Fe4Zn5 in I4/mmm was studied in r²SCAN, where its modulus of rigidity equals 50 GPa and its modulus of elasticity equals 132 GPa.
Within r²SCAN, Ag2BeI4 in I-42m is found to have a ΔEf of -0.60 eV/atom.